{"formula": "Cu2AgAuGa4O8", "sg": "C2/m", "xc": "PBEsol", "E_form [eV/atom]": -1.31}